Mg3HgSe4 [P-43m]; r²SCAN+rVV10; volume: 26.7 Å³ per atom
Sc2AsS [P63/mmc]; r2SCAN; density: 4.24 g/cm³; energy above competing phases: 37 meV/atom; cohesive energy: 5.31 eV/atom; states at Fermi level: 0.55 per eV per atom
ScMoF6 [Fm-3m]; r²SCAN+U; volume: 16.9 Å³ per atom
Y12Co5Ge [Immm]; r2SCAN; largest spin moment within a sphere: 1.51 μB